Simulation summary

We ran r2SCAN+rVV10 on WMoTe2Se2 (P-3m1) and found that its electron density of states mass is 1.5 m_e, its effective density of conduction states at 300 K is 4.8e+19 per cm³, its distance to the next conduction band is 0.00 eV, its hole mass is 1.4 m_e, its hole density of states mass is 2.3 m_e and its effective density of valence states at 300 K is 8.7e+19 per cm³.

When LaCeH2Se2 (P-6m2, No. 187) is calculated with r2SCAN, the electron density of states mass is 0.98 m_e, the effective density of conduction states at 300 K is 2.4e+19 per cm³, the distance to the next conduction band of its spin is 0.08 eV, the hole density of states mass is 22 m_e, the effective density of valence states at 300 K is 2.7e+21 per cm³ and the distance to the next valence band of its spin is 0.00 eV.